Calculations on CaPbTi$_2$O$_6$ (No. 26) with DFT (PBEsol) yield a bulk elastic modulus of 138 GPa.
Calculations on Ba$_7$TiN$_6$ (No. 60) with r2SCAN meta-GGA yield a bulk elastic modulus of 55 GPa.